Calculated properties

r2SCAN run on Mg2ZnCdTeSe3 (Cm) finished: density = 4.444 g/cm³, mean distance to the nearest neighbour = 2.569 Å, lattice constant a = 15.80 Å, lattice constant b = 4.267 Å, lattice constant c = 14.82 Å, β of the conventional cell = 117.9 °
PBEsol run on triclinic Ir₄Pt₆Ni₂CuAu₃ (P1, No. 1) finished: density = 19.52 g/cm³, mean distance to the nearest neighbour = 2.633 Å, lattice constant a = 4.705 Å, lattice constant b = 5.464 Å, lattice constant c = 9.897 Å, mean distance from the Ir site to its 12 nearest neighbours = 2.690 Å
r2SCAN run on cubic intermetallic Hf₇IrPd₁₆Sn₈ (Fm3̄m, No. 225) finished: density = 12.19 g/cm³, energy above competing phases = 129 meV/atom, cohesive energy = 5.11 eV/atom, states at Fermi level = 0.37 per eV per atom
a learned potential run on Se-Ge-Sb glass (12 at.% Ge and 12 at.% Sb, balance Se) finished: density = 4.405 g/cm³, number density = 31.831 atoms/nm³